Compound & Space group & Case & Method & Result \\
\hline
BiZn₂VO₆ (bismuth zinc vanadium oxide) & Pnma & - & DFT (r2SCAN) & energy of formation -1.91 eV/atom \\
BaFe₆O₁₀ (barium iron oxide) & Fm3̄ & - & r2SCAN+U & largest atomic moment 3.62 μB; magnetisation 0.00 T; lead of parallel spins over the best other order -295.4 meV per magnetic atom \\
Ba₁₂Pd₅O₂ (barium palladium oxide) & C2/m & - & DFT (r2SCAN) & field gradient Vzz (O) -0.34 ×10²¹ V/m²; field gradient's asymmetry (O) 0.93; quadrupole coupling size (O) 0.211 MHz; highest NQR line (O) 0.056 MHz \\
MgAs₄ (magnesium arsenide) & P4₁2₁2 & T = 300 K & DFT (r2SCAN) & lattice thermal conductivity 3.0 W/(m K); isotopically pure lattice thermal conductivity 3.0 W/(m K); lattice thermal conductivity in 100 nm grains 2.0 W/(m K); lattice thermal diffusivity 1.8 mm²/s; isochoric heat capacity 1.65 MJ/(m³ K); heat capacity weighted anharmonic linewidth percent of frequency 1.3 \\
ZnGaON & Pmc2₁ & - & DFT (r2SCAN) & elastic constant (C11) 299 GPa; elastic constant (C12) 121 GPa; elastic constant (C13) 99.9 GPa; elastic constant (C22) 260 GPa; elastic constant (C23) 111 GPa; elastic constant (C33) 287 GPa \\
AlGaN₂ (0001) with a VPt₃ overlayer & - & - & DFT (r2SCAN) & interface energy 1.59 J/m² \\
O & Cmcm & - & optB88-vdW & lowest optical phonon at the zone centre (negative if imaginary) 113.8 cm⁻¹ \\
Ga₂BAs₃ & I4̄m2 & - & hybrid DFT (HSE06) & calculated band gap 1.35 eV \\
CsCdTlCl₆ (cesium cadmium thallium chloride) & P312 & biaxially strained by -1.5% in the (0001) plane & r2SCAN50+SOC & calculated smallest direct gap 6.555 eV \\
BaGeTeO₆ & P312 & - & DFT (r2SCAN) & bulk modulus 106 GPa \\
MnAg2Sn & Fm-3m & on the lattice of MnPd2Sn & optB86b-vdW+SOC & density of states within about 0.2 eV of the Fermi level 0.383 states/eV per atom; largest spin moment on one atom 3.692 μB; largest orbital moment on one atom, in size 0.018 μB \\
wurtzite GaN & P6₃mc & diffusion of interstitial aluminum, +3 charge state & DFT (r2SCAN) & migration barrier (within the (0 0 1) plane) 1.22 eV; upper bound on the migration barrier (in all three dimensions) 1.51 eV \\